orthorhombic SbB3N4 [Imm2] by PBE+D3(BJ) => unit cell volume (Z = 2) 208.7 Å³
rhombohedral MgZnGaAl3O8 [R3m] by PBE+D3(BJ) => unit-cell volume (hexagonal axes) 415.8 Å³, number of formula units Z 3
RuIr2Si2 [P-3m1] by DFT-LDA => cell volume (5 atoms) 68.38 Å³
hexagonal RePt9 [P-6m2] by DFT-LDA => volume of the unit cell (Z = 1) 147.3 Å³
orthorhombic FeZn [Pmma] by r2SCAN meta-GGA => unit cell volume (4 atoms) 50.44 Å³
trigonal RbHf2N3 [P-3m1] by r2SCAN meta-GGA => unit cell volume (Z = 1) 86.64 Å³, volume per atom 14.44 Å³
ZrSiTe [P4/nmm] by r2SCAN+rVV10 => unit cell volume 134.5 Å³, number of atoms in the cell 6
face-centered cubic platinum by r2SCAN meta-GGA => unit-cell volume (4 atoms) 61.16 Å³
cubic AgCdSb [F-43m] by r2SCAN+rVV10 => volume of the unit cell (12 atoms) 284.6 Å³, volume per atom 23.72 Å³
orthorhombic lanthanum indium oxide by r2SCAN meta-GGA => conventional cell volume 282.1 Å³, number of atoms in the cell 20
La2YCr2Pb7 [Cmmm] by DFT (PBE) => cell volume V (Z = 2) 691.0 Å³
CaAgSb [P63mc] by r2SCAN+rVV10 => volume of the unit cell 147.3 Å³, number of formula units Z 2, volume per atom 24.55 Å³
hexagonal WN (tungsten mononitride) [P6_3mc] by r2SCAN+rVV10 => unit cell volume (4 atoms) 46.49 Å³
tetragonal Mn2CoGa [P4mm] by MACE-MPA-0 (machine-learned potential) => cell volume (4 atoms) 47.12 Å³
tetragonal Pd2InAl [P4/mmm] by TPSS => unit cell volume 63.63 Å³, number of formula units Z 1
rhombohedral Y2Fe12Co5 [R-3m] by r2SCAN meta-GGA => unit cell volume (hexagonal axes) 769.5 Å³, number of formula units Z 3